Calculated properties

| Formula | Symmetry | Case | Functional | Remark | Result |
|---|---|---|---|---|---|
| KErSi2O6 | C2/c | interstitial H | the study of a defect in DD-RSH-CAM (with r2SCAN's lattice and size correction) | 4f levels left out | defect's donor level by DD-RSH-CAM, below the conduction-band bottom 2.75 eV; defect's acceptor level by DD-RSH-CAM, above the valence-band top 6.37 eV; defect's deepest level by DD-RSH-CAM, from the nearer band edge 2.75 eV; formation energy of interstitial H⁺ at the valence-band top, from H2 gas, by DD-RSH-CAM -3.92 eV |
| monoclinic BaIn₂O₄ | P2₁/c | copper substituting for barium (Cu(Ba)) | the study of a defect in DD-RSH-CAM (with r2SCAN's lattice and size correction) | - | defect's donor level by DD-RSH-CAM, below the conduction-band bottom 2.45 eV; defect's deepest level by DD-RSH-CAM, from the nearer band edge 1.47 eV |